First-principles data

HSE06 run on ZrScBa2O5F (P4mm) finished: conventional cell volume (10 atoms) = 146.4 Å³, volume per atom = 14.64 Å³
r2SCAN run on AlCa3As3 (Pnma) finished: cell volume (28 atoms) = 688.2 Å³, volume per atom = 24.58 Å³
PET-MAD-S 1.6 (machine-learned potential) run on Au6SrSi (R-3m) finished: unit-cell volume (hexagonal axes) = 521.0 Å³, number of atoms in the cell = 24, volume per atom = 21.71 Å³
PBEsol run on FrHO (Cmc21) finished: cell volume V (12 atoms) = 224.3 Å³, volume per atom = 18.69 Å³
r2SCAN run on Ti5Mn2In3 (P4/mmm) finished: unit cell volume (10 atoms) = 172.2 Å³
MACE-MPA-0 (machine-learned potential) run on BaScCuSe3 (Cmcm) finished: unit cell volume = 590.8 Å³, number of formula units Z = 4
SevenNet-0 (machine-learned potential) run on Mg6S4SeTe (P3m1) finished: unit-cell volume (12 atoms) = 305.0 Å³
r²SCANh run on B2 RhSc finished: volume of the conventional unit cell = 32.90 Å³, number of formula units Z = 1
HSE03 run on WMoY2O8 (C2) finished: volume of the unit cell = 290.6 Å³, number of formula units Z = 2
PET-OMat-S (machine-learned potential) run on InMg2 (Immm) finished: unit cell volume = 138.8 Å³, number of atoms in the cell = 6
PET-OMat-S (machine-learned potential) run on Au3K3Sb2 (R-3m) finished: unit cell volume (hexagonal axes) = 763.5 Å³, number of atoms in the cell = 24
HSE06 run on Mg3Cs2O4 (Ibam) finished: volume of the conventional unit cell (36 atoms) = 635.4 Å³, volume per atom = 17.65 Å³